Computed values

| compound | space group | case | method | figure of merit zT at 600 K and optimal hole doping, with κl scaled from its 300 K value |
|---|---|---|---|---|
| Y₂SeS₂ | Immm, No. 71 | - | derived from AMSET without the carriers' screening of phonons (r²SCAN's bands fitted to HSE06's, with spin-orbit coupling), and from the phonons' Boltzmann equation (r²SCAN+rVV10) | 0.082 |
| Sr2CdSb2 | Cmc21 | temperature: 300 | derived from AMSET without the carriers' screening of phonons (r²SCAN's bands fitted to HSE06's, with spin-orbit coupling), and from the phonons' Boltzmann equation (r²SCAN+rVV10) | 0.58 |